At the PBEsol level, ordered Hg0.8Zn0.2S (#160) shows a lowest optical phonon frequency at Γ (imaginary shown as negative) of 20.36 1/cm, an average κL at 300 K of 1.092 W/mK, a κL perpendicular to c at 300 K of 1.233 W/mK and a directionally averaged lattice thermal conductivity at 300 K without isotope scattering of 1.098 W/mK.

According to WC, Cu4ZnAl (#12) has an electronic DOS in a window of about ±0.2 eV centered on the Fermi energy of 0.272 states/eV per atom.